Simulation summary

Compound  Symmetry  Theory  Result
CsTaOBrCl3  No. 1  rVV10  cell volume 189.5 Å³; number of atoms in the cell 7
MgScZnSn  No. 216  HSE06  cell volume (Z = 4) 329.8 Å³
thio-LISICON Li4GeS4  -  r2SCAN  cell volume 671.8 Å³; number of atoms in the cell 36
Mg2LiNi  No. 123  rMS-RPBEl  cell volume (Z = 1) 65.47 Å³
SnGe3  P-6m2  GFN1-xTB (tight binding)  cell volume 210.6 Å³; number of formula units Z 2
MgCd2O3  Cmc21  HSE06  cell volume (Z = 4) 350.4 Å³
Sn2GeSi  No. 187  r2SCAN  cell volume 223.6 Å³; number of formula units Z 2; volume per atom 27.95 Å³
CuHg2AlTe4  No. 121  HSE06  cell volume (16 atoms) 500.0 Å³; volume per atom 31.25 Å³
LuOs2Si2  I4/mmm  r2SCAN+rVV10  cell volume 161.4 Å³; number of atoms in the cell 10; volume per atom 16.14 Å³
Ag2Cu2In3Sn  No. 25  PBE  cell volume 162.1 Å³; number of formula units Z 1
ScPd2Sn  P63/mmc  PET-MAD-S 1.6 (machine-learned potential)  cell volume (8 atoms) 148.4 Å³
ordered Si0.5Ge0.5O2  No. 65  SevenNet-0 (machine-learned potential)  cell volume (12 atoms) 106.4 Å³; volume per atom 8.865 Å³
CdCuGeO4  No. 26  PBEsol  cell volume (14 atoms) 153.4 Å³; volume per atom 10.96 Å³
Ta3VN2  No. 156  PET-OMat-S (machine-learned potential)  cell volume (6 atoms) 77.08 Å³
SnSe2O6  No. 14  LDA  cell volume 253.7 Å³; number of formula units Z 2
Ba2MnTaO6  No. 139  r2SCAN+U  cell volume (Z = 2) 267.6 Å³; volume per atom 13.38 Å³
(H3O)4HfWF12  No. 12  r2SCAN+rVV10  cell volume (Z = 2) 577.8 Å³
LaZnGe2  No. 11  SevenNet-0 (machine-learned potential)  cell volume 173.6 Å³; number of formula units Z 2; volume per atom 21.71 Å³
AgCuF5  P-1  HSE06  cell volume 95.69 Å³; number of atoms in the cell 7; volume per atom 13.67 Å³
Rb2InCuCl6  No. 225  PET-OMAD-S (machine-learned potential)  cell volume (Z = 4) 998.4 Å³
YCo4B  No. 191  PBE  cell volume 148.2 Å³; number of atoms in the cell 12; volume per atom 12.35 Å³
Ga2Al4NAs5  P3m1  PET-OMAD-S (machine-learned potential)  cell volume 249.8 Å³; number of formula units Z 1; volume per atom 20.82 Å³
NbB12  No. 225  PET-OMat-S (machine-learned potential)  cell volume (52 atoms) 397.7 Å³
C3S8  No. 2  HSE06+D3(BJ)  cell volume (Z = 2) 438.3 Å³
Sr2Al3Zn  R-3m  r2SCAN  cell volume (hexagonal axes, Z = 3) 416.3 Å³; volume per atom 23.13 Å³
Cr3Si-type Ta3Si  -  r2SCAN  cell volume 132.5 Å³; number of atoms in the cell 8
ordered FrNdMg0.5Cd0.5Po3  No. 38  r2SCAN+rVV10  cell volume 991.7 Å³; number of atoms in the cell 24
MgZn4S5  No. 82  PET-OMAD-S (machine-learned potential)  cell volume 397.1 Å³; number of formula units Z 2
AuGaSe2  No. 33  HSE06  cell volume (16 atoms) 409.0 Å³
SmRhH3  No. 63  r2SCAN  cell volume (Z = 4) 212.0 Å³
WZrS4  No. 187  LDA  cell volume 112.8 Å³; number of formula units Z 1
La2Mg2Te5  No. 166  r2SCAN+rVV10  cell volume (hexagonal axes) 990.9 Å³; number of formula units Z 3